DFT results

Ti3RhPd2 [Pmmm] by DFT-r2SCAN → E_hull 53 meV atom⁻¹, atomization energy per atom 5.22 eV/atom, density of states at the Fermi level 0.86 per eV per atom, bare linear specific-heat coefficient γb 12.12 mJ/(mol K²), crystallographic density Dx 8.36 g/cm3